DFT results

According to r²SCAN+rVV10, tetragonal SnO<sub>2</sub>(100) with a rhombohedral CaSnO<sub>3</sub>(10-14) overlayer, lattice match 2 has an ideal work of separation of 1.74 J/m², a shortest distance across the interface of 2.05 angstrom and a dipole potential step across the interface of -1.03 eV.